crystal  space group  case  theory  remark  result
tetragonal Mg2CdZnS4  I-42m  neutral cadmium vacancy, Cd-rich  DFT (r2SCAN)  -  ΔM_tot 0.0 μB
tetragonal Mg4SiGeO8  I-4  -  rigid-ion Morse (force field)  -  K0 113 GPa
SrCuSeF  P4/nmm  -  DFT (r2SCAN)  -  copper 3d occupation number per atom 9.8; normalized first moment of the occupied Cu 3d projected density of states about the VBM -1.99 eV; selenium 4p occupation number per atom 5.2; normalized first moment of the occupied Se 4p projected density of states about the VBM -3.53 eV; fluorine 2p occupation number per atom 5.8; normalized first moment of the occupied F 2p projected density of states about the VBM -6.10 eV
rhombohedral Bi2TeS2  R3m  hole trapped by its own lattice distortion  r²SCAN+rVV10  no self-trapped carrier was found  energy gain of the trapped state over the delocalized state 0.00 eV